First-principles data

When tetragonal ordered Mg0.5Cd0.5Te (P-4m2) is calculated with r²SCAN and r²SCAN+rVV10 (remark: signs depend on the cell's orientation), the electrons' part of the Pockels coefficient (r51) is 3.09 pm/V and the electrons' part of the Pockels coefficient (r13) is 3.05 pm/V.